| Compound | Symmetry | Functional | Result |
|---|---|---|---|
| Ba10Y5Cu15O33 | #2 | r2SCAN | energy above hull 10 meV/atom; cohesive energy 5.15 eV/atom; states at Fermi level 0.11 per eV per atom; unenhanced Sommerfeld coefficient 17.0 mJ/(mol K²); density 6.24 g/cm³ |
| MnCrTe3 | #148 | r²SCAN+rVV10 | energy above hull 31 meV/atom; cohesive energy 3.38 eV/atom; states at Fermi level 0.28 per eV per atom; unenhanced Sommerfeld coefficient 3.25 mJ/(mol K²); density 6.32 g/cm³; formation energy with spin-orbit coupling -0.435 eV/atom |
| MgPd4Ga3 | #166 | r2SCAN | energy above hull 31 meV/atom; cohesive energy 3.98 eV/atom; states at Fermi level 0.30 per eV per atom; unenhanced Sommerfeld coefficient 5.60 mJ/(mol K²); density 9.28 g/cm³ |
| Sc2TaNbC4 | #10 | r2SCAN | energy above hull 1 meV/atom; cohesive energy 7.40 eV/atom; states at Fermi level 0.13 per eV per atom; unenhanced Sommerfeld coefficient 2.40 mJ/(mol K²); density 7.29 g/cm³; formation energy with spin-orbit coupling -0.786 eV/atom |
| YbRhIn4 | #51 | r2SCAN | energy above hull 26 meV/atom; cohesive energy 3.37 eV/atom; states at Fermi level 0.40 per eV per atom; unenhanced Sommerfeld coefficient 5.70 mJ/(mol K²); density 8.99 g/cm³; formation energy with spin-orbit coupling -0.525 eV/atom |
| CeCrPO | #129 | r2SCAN | energy above hull 0.0 meV/atom; cohesive energy 5.51 eV/atom; states at Fermi level 0.73 per eV per atom; unenhanced Sommerfeld coefficient 6.88 mJ/(mol K²); density 6.08 g/cm³ |
| Hf2MoAg | #123 | r2SCAN | energy above hull 33 meV/atom; cohesive energy 5.40 eV/atom; states at Fermi level 0.73 per eV per atom; unenhanced Sommerfeld coefficient 6.88 mJ/(mol K²); density 12.28 g/cm³; formation energy with spin-orbit coupling -0.099 eV/atom |
| Ag3Au7Al2 | #2 | r2SCAN | energy above hull 59 meV/atom; cohesive energy 3.45 eV/atom; states at Fermi level 0.28 per eV per atom; unenhanced Sommerfeld coefficient 7.8 mJ/(mol K²); density 13.32 g/cm³; formation energy with spin-orbit coupling -0.148 eV/atom |
| CaMgAu2Al | #119 | r2SCAN | energy above hull 34 meV/atom; cohesive energy 3.51 eV/atom; states at Fermi level 0.49 per eV per atom; unenhanced Sommerfeld coefficient 5.75 mJ/(mol K²); density 7.62 g/cm³; formation energy with spin-orbit coupling -0.685 eV/atom |
| Pd2Cu2Au7 | #71 | r2SCAN | energy above hull 79 meV/atom; cohesive energy 3.64 eV/atom; states at Fermi level 0.31 per eV per atom; unenhanced Sommerfeld coefficient 8.1 mJ/(mol K²); density 15.6 g/cm³; formation energy with spin-orbit coupling -0.012 eV/atom |
| VOs | Pm-3m | r2SCAN | energy above hull 13 meV/atom; cohesive energy 6.72 eV/atom; states at Fermi level 0.76 per eV per atom; unenhanced Sommerfeld coefficient 3.60 mJ/(mol K²); density 14.69 g/cm³; formation energy with spin-orbit coupling -0.319 eV/atom |
| EuYbSn | #194 | r2SCAN | energy above hull 0.0 meV/atom; cohesive energy 3.23 eV/atom; states at Fermi level 0.98 per eV per atom; unenhanced Sommerfeld coefficient 6.93 mJ/(mol K²); density 8.15 g/cm³; formation energy with spin-orbit coupling -0.741 eV/atom |